Simulation summary

lanthanum scandium selenide (LaScSe2) in P4/mmm, tetragonal by r2SCAN+rVV10 → V/N 24.8 Å^3/atom
potassium calcium neptunium bromide (KCaNpBr6) in P-31c, trigonal by r2SCAN+rVV10 shifted to the HSE06 gap → direct absorption onset at α = 1 μm⁻¹ 4.80 eV, calculated optical absorption onset relative to Eg 0.95 eV, direct absorption onset at α = 10 μm⁻¹ 5.13 eV, direct contribution to the absorption coefficient at 589 nm 0.00 per μm, photovoltaic efficiency limit of a 0.5 μm film from direct optical transitions 0.0 %
amorphous La46Si41Sr8Y5 oxynitride with 15% N by DFT-HSE06 (remark: a learned potential made the glass) → calculated E_gap (incl. tail states) 4.408 eV
manganese cobalt antimonide (MnCoSb) in P4/nmm, tetragonal by DFT-r2SCAN → V/N 16.8 Å^3/atom
copper palladium oxide (Cu2PdO4) in P-1, triclinic by DFT-r2SCAN → average phonon frequency 343 cm^-1, Debye temp. (from avg. phonon frequency) 658 K, maximum phonon gap width Δω_max 0 cm^-1, zero-point vibrational energy (ZPVE) 63.8 meV/atom, specific heat at constant volume at 298 K 0.459 kJ/(kg K)
Sc3Ir2NiSn3 intermetallic in P-62m, hexagonal by DFT-r2SCAN → a-axis lattice constant 7.494 Å, c-axis lattice parameter 3.354 Å
Al2Au2SeS3 in Cm, monoclinic by DFT-HSE06 → ΔEf -0.69 eV atom⁻¹
MnRhSn4 intermetallic in I422, tetragonal by DFT-r2SCAN → per-atom electron population of the occupied Mn(3d) states 5.7, band center ε_3d − EF of occupied Mn states -2.91 eV, per-atom electron population of the occupied Rh(4d) states 8.5, band center ε_4d − EF of occupied Rh states -2.90 eV, per-atom electron population of the occupied Sn(5s) states 1.5, band center ε_5s − EF of occupied Sn states -7.30 eV
Li3DySb2 in P-3m1 by r2SCAN with spin–orbit coupling (remark: The undoped crystal's own electrons and holes change the coefficient by 10 μV/K or more up to 10¹⁹ per cm³ at 300 K, up to 10²⁰ at 600 K and up to 10²⁰ at 900 K, and the second set's often at heavier doping and lower temperature too. Those values, of which some even have their sign reversed, hang on the overlap, and on giving electrons and holes the same relaxation time. r2SCAN can close a real gap. In the DFT code and without spin-orbit coupling, HSE06 gives these bands a gap of 0.12 eV) → Seebeck coefficient S of the undoped material at 300 K -37 μV/K, Seebeck coefficient S of the undoped material at 600 K -34 μV/K, Seebeck coefficient S of the undoped material at 900 K -31 μV/K
strontium cobalt palladium germanide (Sr2CoPd3Ge4) in P-4m2, tetragonal by PET-OMat-S (machine-learned potential) → ΔEf -0.58 eV atom⁻¹
cesium lithium manganese bromide (Cs4LiMn3Br12) in Im-3m, cubic by DFT-HSE06 → calculated spin-resolved band gap (one channel) 4.54 eV
Ni3Pt2 intermetallic in P-1, triclinic by DFT-r2SCAN → maximum atomic magnetic moment μ_max 0.95 μB, saturation magnetisation μ_0M_s 0.59 T, magnitude of the spin polarization at the Fermi level 66 %, energy by which FM order is favored over the best competing order 29 meV per magnetic atom
Hf3RuCu2 intermetallic in P4/mmm, tetragonal by DFT-r2SCAN → plasma frequency ωp 3.23 eV, rms electron group velocity at EF 3.39 ×10⁵ m/s, λ × ρ0 17.4 ×10⁻¹⁶ Ω m², minimum plasma frequency 1.86 eV, plasma frequency along the direction where it is highest 3.73 eV, best-axis ρλ 13.3 ×10⁻¹⁶ Ω m²
strontium platinum tin silicide (SrPtSnSi2) in I4mm, tetragonal by DFT-r2SCAN → Vzz at the Si nucleus 4.43 ×10²¹ V/m²
corundum-type vanadium sesquioxide by BLYP → net magnetic moment μ 0.80 Bohr magnetons per atom
Al3B3P4As2 in P3m1, trigonal by DFT-PBEsol → ΔEf -0.15 eV atom⁻¹
calcium lanthanum magnesium nitride (Ca2LaMgN) in P4/mmm, tetragonal by r2SCAN+rVV10 → g(EF) 0.44 per eV per atom
mikasaite (ferric sulfate), at a temperature of 300 K by r2SCAN+U → frequency at which the normalised accumulated lattice thermal conductivity reaches 50% 59 cm^-1
(NO2)TaF6 in Cmmm by DFT-HSE06 → calculated smallest direct band-gap energy Eg,dir 6.12 eV, calculated energy gap including spin-orbit interaction 6.06 eV, calculated direct gap Eg,dir with spin-orbit coupling included 6.12 eV
strontium tin telluride (SrSn3Te4) in P4/mmm, tetragonal, free carriers (electrons) by r2SCAN with spin–orbit coupling (remark: The undoped crystal's own electrons and holes change the coefficient by 10 μV/K or more up to 10¹⁹ per cm³ at 600 K and up to 10¹⁹ at 900 K, and the second set's often at heavier doping and lower temperature too. Those values, of which some even have their sign reversed, hang on the gap, and on giving electrons and holes the same relaxation time. r2SCAN usually makes a gap too narrow. HSE06 gives these bands a gap of 0.29 eV) → maximum S²σ/τ at 300 K for abs(S) ≥ 100 μV/K 3.5 ×10¹⁰ W/(m K² s)
TiP2S8 in P-4n2, tetragonal, at a temperature of 600 K by r2SCAN+rVV10 → frequency at which the normalised accumulated lattice thermal conductivity reaches 50% 39 cm^-1, frequency at which the normalised accumulated lattice thermal conductivity reaches 90% 82 cm^-1
amorphous Si0.67P0.23Al0.1O2.065 by r2SCAN+rVV10 (remark: a learned potential made the glass; the cells have voids) → high-frequency dielectric constant 2.20, static relative permittivity 4.14
rubidium copper palladium fluoride (RbCuPdF5) in Imma, orthorhombic, (011) facet, a half layer of Cu termination above RbF2 by DFT-r2SCAN → E_surf 0.52 J m-2
Mg2Cd2TeSe3 in C2 by r2SCAN+rVV10 → specific heat at constant volume at 298 K 0.296 kJ/(kg K)